Computed values

- Cs2TiOF4 (#33): r2SCAN+rVV10 energy of formation -3.41 eV per atom
- In2NbS2 (#160): r2SCAN+rVV10 lowest optical vibration at Γ 21 cm⁻¹, highest vibration at Γ, without the longitudinal shift 438 cm⁻¹
- Ag Σ5(310) STGB with Y segregation: DFT-PBE boundary energy -0.177 J/m², work of separation 1.81 J/m², segregation energy of the least bound solute -1.19 eV, boundary expansion 1.19 Å
- BaCrAs (#129): DFT (r2SCAN) largest atomic moment 3.74 μB, magnetisation 0.00 T, size of the spin polarisation at Fermi level 0.0 %, lead of parallel spins over the best other order -348 meV per magnetic atom
- AcRh3B (#221): DFT (r2SCAN) volume 16.1 Å³ per atom
- Sb4Se3Te3 (#6), free-standing 2D crystal, 1 layer: PBE+D3(BJ) cleavage energy 0.43 J/m²
- Zr2Os3Ir (#166): DFT (r2SCAN) net moment 0.00 μB per atom
- La2ZnAs4 (I-4m2): DFT (r2SCAN) net moment 0.00 μB per atom